{"compound": "Mn3Pt5(110) surface", "space_group": "#65", "method": "r²SCAN", "surface energy [J/m2]": 2.07}
{"compound": "Al2BAs3", "space_group": "I-4m2", "system": "-0.75% biaxial strain in the (001) plane", "method": "SCAN+rVV10", "E(ε) − E(0) [meV atom⁻¹]": 1.172, "mean in-plane stress σ_∥ (positive = tensile) [GPa]": -1.214}
{"compound": "La6ZnGe2S14", "space_group": "#143", "method": "r²SCAN", "occupied Ge 4s band center relative to the valence band maximum [eV]": -9.94, "4p orbital population per Ge atom (occupied states)": 2.2, "3p orbital population per S atom (occupied states)": 4.7, "occupied S 3p band center relative to the valence band maximum [eV]": -1.96}
{"compound": "VMo2N3", "space_group": "#31", "method": "r²SCAN", "bulk elastic modulus [GPa]": 352}
{"compound": "R-3m RbLuS2(10-14) on R-3m BaTiF6(01-12)", "method": "r²SCAN+rVV10", "W_sep [J/m2]": 0.69, "shortest interfacial contact distance [Å]": 2.10, "potential step due to the interface dipole [eV]": -0.19}
{"compound": "SrLa4Al4TiO15", "space_group": "#65", "system": "holes", "method": "r²SCAN with spin–orbit coupling", "maximum S²σ/τ at room temperature [×10¹⁰ W/(m K² s)]": 27, "maximum S²σ/τ at 600 K [×10¹⁰ W/(m K² s)]": 48, "maximum S²σ/τ at 900 K [×10¹⁰ W/(m K² s)]": 60}
{"compound": "LaPdCuGe2", "space_group": "#129", "method": "r²SCAN", "resistivity–mean free path product along the worst axis [×10⁻¹⁶ Ω m²]": 22.7}
{"compound": "BaCa2Au2", "space_group": "#139", "method": "r²SCAN", "abs. cross section per particle volume (small sphere in water, 400–700 nm) [μm²/μm³]": 60, "abs. cross section per particle volume (small sphere in water, 700–1350 nm) [μm²/μm³]": 5.0}
{"compound": "InGaZnO4", "space_group": "#10", "system": "interstitial hydrogen atom adjacent to a gallium vacancy, ordered alloy phase", "method": "r²SCAN", "remark": "the host may rearrange around v_Ga–H_i(+1); the host may rearrange around v_Ga(0); v_Ga can rearrange into a lower defect", "E_bind for V_{Ga}⁰ + H_{i}⁺ -> (V_{Ga}-H_{i})⁺ (positive = bound) [eV]": 1.63}
{"compound": "film of Re(0001) on B-terminated Ta2B(001) (CuAl2 type)", "method": "r²SCAN+rVV10", "W_sep [J/m2]": 5.51, "adhesion work (no more than twice the surface energy of the metal) [J/m2]": 5.51, "Young contact angle θ_Y [deg]": 44, "interlayer distance at the interface [Å]": 1.57}
{"compound": "La3CuGeSe7", "space_group": "#173", "system": "selenium vacancy, direct coordinates 0.1 0.58 0.26, Wyckoff symbol 6c", "method": "r²SCAN+rVV10 with HSE06 band edges", "remark": "further charges may be stable", "E(2+/0) - E_VBM [eV]": 0.45, "E_CBM - E(2+/0) [eV]": 1.69}
{"compound": "CaCoOS", "space_group": "#36", "system": "[010]–[100] shear strain: +3%", "method": "r²SCAN", "calculated band gap [eV]": 1.24}
{"compound": "CsRb3K2Sb2", "space_group": "P3m1", "method": "r²SCAN+rVV10 shifted to the HSE06 gap", "refractive index extrapolated to infinite wavelength": 2.53, "high-frequency relative permittivity": 6.40, "refractive index at a wavelength of 589 nm": 3.09, "long-wavelength refractive-index anisotropy": 0.117, "birefringence Δn at 589 nm": 0.094, "direct absorption onset at α = 1 μm⁻¹ [eV]": 1.07}
{"compound": "PtGaTe3Cl", "space_group": "#164", "method": "r²SCAN+D4", "cell volume per atom [Å^3/atom]": 28.7}
{"compound": "Li2HfO3", "space_group": "#15", "system": "self-trapped electron", "method": "r²SCAN", "trapping energy [eV]": 0.32, "trap level below the conduction band edge [eV]": 1.75, "strain energy of the distorted lattice [eV]": 1.43, "hopping activation energy E_a [eV]": 0.22}
{"compound": "X1-Y2SiO5", "system": "iron substituting for yttrium, 4e Wyckoff site, (x, y, z) = (0.03, 0.13, 0.23)", "method": "r²SCAN with HSE06 band edges", "emission bandwidth at room temperature for hole capture by a center of charge -1 [eV]": 0.66}